Computed values

Formula & Space group & Method & Mean atomic volume [Å³ per atom] \\
\hline
orthorhombic cesium copper indium sulfide (Cs$_2$Cu$_3$InS$_4$) & C222 & r²SCAN & 23.3 \\